Simulation summary

formula  space group  system  theory  result
Mo₃Ti  Pm-3n, #223  -  DFT-LDA  density of states N(E) averaged over approximately EF ± 0.2 eV 0.923 states/eV per atom
CaF2-type PtGa₂  -  -  r2SCAN meta-GGA  density of states N(E) averaged over approximately EF ± 0.2 eV 0.352 states/eV per atom; mean magnitude of the group velocity on the Fermi surface 11.40 10⁵ m/s; directionally averaged bare plasma frequency 8.468 eV; bulk resistivity × MFP, directional mean 8.133 10⁻¹⁶ Ω m²
Li2PdSb  F-43m  on the lattice of Li2PdAl  WC  density of states N(E) averaged over approximately EF ± 0.2 eV 0.269 states/eV per atom; mean magnitude of the group velocity on the Fermi surface 8.853 10⁵ m/s
rock-salt ScAs  -  -  DFT-LDA  density of states N(E) averaged over approximately EF ± 0.2 eV 0.138 states/eV per atom